Calculated properties

1. LaIr3B2 (P6/mmm, No. 191): r²SCAN shear modulus 114 GPa, Young's modulus 296 GPa
2. NbGe2(0001) [P6_222]/RuGa2(001) [Fddd], fit 2: r2SCAN+rVV10 shortest distance across 2.54 Å, interface dipole -0.0661 eV